zinc-blende GaN (F-43m); Stillinger-Weber (force field); relative energy vs. the wurtzite polymorph: 0.000 meV/atom